First-principles data

Ag2MgSiTe4 (space group I-42m) | HSE06 + SOC | undoped Seebeck coefficient (a, 600 K) -505 μV/K | undoped Seebeck coefficient (a, 900 K) -269 μV/K | undoped Seebeck coefficient (c, 600 K) -398 μV/K | undoped Seebeck coefficient (c, 900 K) -71 μV/K
BiSiTe3 (space group R-3) | r2SCAN + SOC (remark: The undoped crystal's own electrons and holes change the coefficient by 10 μV/K or more up to 10¹⁹ per cm³ at 600 K and up to 10¹⁹ at 900 K, and the second set's often at heavier doping and lower temperature too. Those values, of which some even have their sign reversed, hang on the gap, and on giving electrons and holes the same relaxation time. r2SCAN usually makes a gap too narrow. HSE06 gives these bands a gap of 0.39 eV) | undoped Seebeck coefficient (300 K) -254 μV/K | undoped Seebeck coefficient (600 K) -128 μV/K | undoped Seebeck coefficient (900 K) -59 μV/K
ZnAl4As4Se (space group R3m) | r2SCAN + SOC | undoped Seebeck coefficient (900 K) -502 μV/K
AgO (space group I41/a) | r2SCAN + SOC (remark: The undoped crystal's own electrons and holes change the coefficient by 10 μV/K or more up to 10¹⁹ per cm³ at 300 K, up to 10²⁰ at 600 K and up to 10²¹ at 900 K, and the second set's often at heavier doping and lower temperature too. Those values, of which some even have their sign reversed, hang on the gap, and on giving electrons and holes the same relaxation time. r2SCAN usually makes a gap too narrow. HSE06 gives these bands a gap of 0.89 eV) | undoped Seebeck coefficient (300 K) -134 μV/K | undoped Seebeck coefficient (600 K) -51 μV/K | undoped Seebeck coefficient (900 K) -15 μV/K
InAlSb2 (space group I-42d) | r2SCAN + SOC (remark: The undoped crystal's own electrons and holes change the coefficient by 10 μV/K or more up to 10¹⁸ per cm³ at 900 K, and the second set's often at heavier doping and lower temperature too. Those values hang on the gap, and on giving electrons and holes the same relaxation time. r2SCAN usually makes a gap too narrow. HSE06 gives these bands a gap of 1.15 eV) | undoped Seebeck coefficient (a, 600 K) -436 μV/K | undoped Seebeck coefficient (a, 900 K) -305 μV/K | undoped Seebeck coefficient (c, 600 K) -371 μV/K | undoped Seebeck coefficient (c, 900 K) -232 μV/K
Zr2TiNi3PdAs4 (space group Pm) | HSE06 + SOC | undoped Seebeck coefficient (300 K) 1 μV/K | undoped Seebeck coefficient (600 K) -6 μV/K | undoped Seebeck coefficient (900 K) -13 μV/K
AgCuInGaTe4 (space group I-4) | HSE06 + SOC | undoped Seebeck coefficient (600 K) -470 μV/K | undoped Seebeck coefficient (900 K) -295 μV/K